Computed values

monoclinic hafnium zirconium sulfide HfZr7S4 (Cm, No. 8) by r²SCAN => cell volume V 486.5 Å³, number of atoms in the cell 24, volume per atom 20.27 Å³
BiF4 (P1) by r2SCAN+D3(BJ) => unit cell volume 143.1 Å³, number of atoms in the cell 10, volume per atom 14.31 Å³
ThCr2Si2-type BaRu2As2 by PET-OMat-S (machine-learned potential) => cell volume (10 atoms) 219.9 Å³
α-Si3N4 by r2SCAN+SOC => cell volume 292.5 Å³, number of atoms in the cell 28
Fe3Ni2 (P-3m1) by PBEsol => conventional cell volume (Z = 1) 61.41 Å³
trigonal CdZn3Se3Te (P3m1, No. 156) by Stillinger-Weber (force field) => volume of the unit cell 201.9 Å³, number of atoms in the cell 8
tetragonal Ir-Hg compound IrHg2 (P4/mmm, No. 123) by r²SCAN => volume of the conventional unit cell 64.99 Å³, number of formula units Z 1, volume per atom 21.66 Å³
orthorhombic actinium palladium phosphide AcPd5P3 (Cmcm, No. 63) by r²SCAN => cell volume V 621.0 Å³, number of atoms in the cell 36, volume per atom 17.25 Å³